{"formula": "tetragonal Ni2InAuSn2", "sg": "P-4m2", "xc": "HISS", "lowest optical phonon at the zone centre (negative if imaginary) [cm⁻¹]": 72.87}
{"formula": "rhombohedral Cu2CoSn3S8", "sg": "R-3m", "xc": "r2SCAN + spin-orbit coupling", "orbital moments (spins along c, Cu) [μB]": 0.004, "orbital moments (spins along c, Co) [μB]": 0.038, "orbital moments (spins along a, Cu) [μB]": 0.004, "orbital moments (spins along a, Co) [μB]": 0.032}
{"formula": "hexagonal La4VOSe6", "sg": "P6_3mc", "xc": "r2SCAN meta-GGA", "gap slope with pressure [meV/GPa]": -9.6, "theoretical gap slope with log volume [eV]": 0.68, "theoretical least direct gap slope with log volume [eV]": 0.68, "log moment slope with log volume": 0.17, "hydrostatic bulk modulus [GPa]": 70.2}
{"formula": "CuAu-ordered Ga2AsP", "sg": "P-4m2", "case": "interstitial Mg", "xc": "the study of a defect in DD-RSH-CAM (with r2SCAN's lattice and size correction)", "defect's donor level by DD-RSH-CAM, below the conduction-band bottom [eV]": 0.16, "defect's deepest level by DD-RSH-CAM, from the nearer band edge [eV]": 0.38}
{"formula": "hexagonal elemental ruthenium", "sg": "P6_3/mmc", "xc": "r2SCAN meta-GGA", "mean on site force constant (Ru) [N/m]": 190}
{"formula": "trigonal KYMg4Se6", "sg": "P-3m1", "case": "temperature: 300", "xc": "Boltzmann equation in PET-MAD, on a structure that the potential relaxed and DFT didn't", "mean lattice thermal conductivity at 300 K by the Boltzmann equation in a learned potential [W/(m K)]": 6.80, "lattice thermal conductivity in its best direction at 300 K by the Boltzmann equation in a learned potential [W/(m K)]": 8.99, "lattice thermal conductivity in its worst direction at 300 K by the Boltzmann equation in a learned potential [W/(m K)]": 2.43, "ratio of the best direction's lattice thermal conductivity to the worst's at 300 K by the Boltzmann equation in a learned potential": 3.71, "mean lattice thermal conductivity with one isotope of each element at 300 K by the Boltzmann equation in a learned potential [W/(m K)]": 7.22, "mean width of the phonons, as a share of their frequency, at 300 K by the Boltzmann equation in a learned potential [%]": 1.00}
{"formula": "orthorhombic GaGeTe3", "sg": "Cmc2_1", "xc": "r2SCAN+rVV10", "reflectance (450 nm) [%]": 46, "reflectance (550 nm) [%]": 37, "reflectance (633 nm) [%]": 37, "reflectance (650 nm) [%]": 37}
{"formula": "trigonal NaGeBiTe3", "sg": "P3m1", "xc": "DFT (PBEsol)", "elastic constant C13 [GPa]": 22.71, "elastic constant C33 [GPa]": 48.25, "elastic constant C44 [GPa]": 22.48, "Poisson's ratio (Hill average)": 0.253, "longitudinal speed of sound in a polycrystal [km/s]": 3.139, "transverse speed of sound in a polycrystal [km/s]": 1.806}
{"formula": "trigonal Mg2TeS", "sg": "P3m1", "case": "tellurium on the sulfur site, in the growth environment that most promotes this defect", "xc": "r2SCAN+rVV10 with HSE06 band edges", "remark": "Its formation energy is below zero at every Fermi level, so either the crystal takes up this defect in bulk, or a competing phase that would limit it isn't listed", "formation energy with Fermi level at valence band top (charge 0) [eV]": -0.35}
{"formula": "rhombohedral Ti3MoC3N", "sg": "R3m", "xc": "PET-OMat-S (machine-learned potential)", "elastic constant C44 [GPa]": 187.4, "Poisson's ratio (Hill average)": 0.232, "longitudinal speed of sound in a polycrystal [km/s]": 9.194, "transverse speed of sound in a polycrystal [km/s]": 5.428, "elastic Debye temperature [K]": 828.6}
{"formula": "monoclinic Ba2NbN3", "sg": "C2/c", "xc": "r2SCAN meta-GGA", "density [g/cm³]": 5.62, "energy above competing phases [meV/atom]": -116, "cohesive energy [eV/atom]": 5.40}
{"formula": "Sr3Cu4Ga4", "sg": "Immm", "xc": "r2SCAN meta-GGA", "nearest neighbours (Cu–Ga) [Å]": 2.46, "nearest neighbours (Sr–Cu) [Å]": 3.26}
{"formula": "trigonal ZnMnCrTe3", "sg": "P3m1", "xc": "r2SCAN+rVV10", "energy of formation [eV/atom]": -0.47}
{"formula": "FeHfSbO6", "sg": "P42nm", "case": "at 600 K", "xc": "r2SCAN+U", "frequency below which heat is carried (50%) [cm-1]": 72, "frequency below which heat is carried (90%) [cm-1]": 212}
{"formula": "K2TcCl6", "sg": "Fm-3m", "xc": "r2SCAN+rVV10", "nearest neighbours (Tc–Cl) [Å]": 2.36, "nearest neighbours (K–Cl) [Å]": 3.43}
{"formula": "tetragonal CaPdZnSn2", "sg": "I-4m2", "xc": "r2SCAN meta-GGA", "electrons per atom (filled shells, Pd 4d)": 9.4, "band centre from the Fermi level (filled shells, Pd 4d) [eV]": -3.07, "electrons per atom (filled shells, Zn 3d)": 10, "band centre from the Fermi level (filled shells, Zn 3d) [eV]": -7.65, "electrons per atom (filled shells, Sn 5s)": 1.5, "band centre from the Fermi level (filled shells, Sn 5s) [eV]": -7.72}
{"formula": "triclinic C25H30Cl2FeN6O8", "sg": "P1", "xc": "r2SCAN+rVV10", "energy of formation [eV/atom]": -0.11}
{"formula": "Ba3Sr3ZnIn2", "sg": "P-62m", "xc": "r2SCAN meta-GGA", "site moments (Ba) [μB]": 0.07, "site moments (Zn) [μB]": 0.27, "site moments (In) [μB]": 0.20}
{"formula": "CdAl2SiO6", "sg": "C2/c", "xc": "HSE06 hybrid DFT", "theoretical band gap [eV]": 4.45}
{"formula": "tetragonal Pr2Pd2O5", "sg": "P4_2/m", "xc": "r2SCAN meta-GGA", "energy of formation [eV/atom]": -2.32}
{"formula": "Zr2Ir5Al", "sg": "Pbam", "xc": "r2SCAN meta-GGA", "states at the Fermi level [per eV per atom]": 0.50}
{"formula": "monoclinic Pr3Si2O8Cl", "sg": "C2/c", "xc": "r2SCAN meta-GGA", "electron Frohlich coupling": 3.53, "electron polaron binding [meV]": 195, "electron polaron mass [m_e]": 2.5, "mean longitudinal polar phonon [meV]": 52}
{"formula": "orthorhombic Ba4Cu3In", "sg": "Pmm2", "xc": "r2SCAN meta-GGA", "volume [Å³/atom]": 34.3}
{"formula": "tetragonal MoCr2Ge", "sg": "P4_2/mmc", "xc": "r2SCAN meta-GGA", "interband ε2 (3 eV)": 21, "interband ε2 (5 eV)": 11}
{"formula": "cubic BiRhS", "sg": "P2_13", "case": "(110) surface plane, top layer S, then Rh", "xc": "r2SCAN meta-GGA", "outer atoms move out from slab middle (S) [Å]": -0.24}
{"formula": "P6/mmm ThIr5(10-10)/Cmc2_1 SrBi2Ta2O9(110) interface", "xc": "r2SCAN+rVV10", "remark": "this method failed a lab check: work of separation", "work of separation [J/m²]": 2.33}
{"formula": "CaCuGe3", "sg": "Pm-3n", "case": "(110) surface", "xc": "r2SCAN meta-GGA", "work function [eV]": 3.56}
{"formula": "β-TaNO", "sg": "P2_1/c", "xc": "PET-MAD-S 1.6 (machine-learned potential)", "mean lattice thermal conductivity at 300 K [W/(m K)]": 22.20, "mean lattice thermal conductivity at 300 K with a single isotope of each element [W/(m K)]": 22.21}
{"formula": "SrPtCl6", "sg": "R-3m", "xc": "r2SCAN+rVV10", "mean electron mass [m_e]": 0.50}
{"formula": "tetragonal K2MgTiO4", "sg": "I-4", "xc": "HSE06 hybrid DFT", "net moment [μB/atom]": 0.00}
{"formula": "Sr2SnO4", "sg": "Cmce", "case": "Sn on Sr's site", "xc": "DD-RSH-CAM", "remark": "further charges may be stable", "transition level above valence band (+2/0) [eV]": 3.49, "transition level below conduction band (+2/0) [eV]": 2.64}
{"formula": "orthorhombic HfAu4Ga", "sg": "Cmmm", "xc": "r2SCAN meta-GGA", "theoretical band gap [eV]": 0.00}